Calculated properties

GaNiO3 (#33); r²SCAN+U; total magnetic moment: 1.0 μB/formula unit
hafnium monoboride (#166); PBE; magnetic moment: 0.00 μB per formula unit
Ti2GaAl5Ge (I-4m2); r2SCAN; net magnetic moment: 0.00 μB/formula unit
Cu2Ni3Ag (#164); HSE06 (remark: another spin order may be lower); net moment: 2.71 μB/formula unit
perovskite VMnO3 (#62); r2SCAN (remark: the magnetic order is undecided); net magnetisation per formula unit: 6.0 Bohr magnetons
VLiCs3S5 (#12); PBE; net magnetisation per formula unit: 0.00 Bohr magnetons
MoCr4N3 (#194); r2SCAN (remark: not the ground state; doubtful); magnetic moment: 9.47 μB/formula unit
Hf11NiO24 (#2); r²SCAN+U; magnetic moment per formula unit: 0.00 μB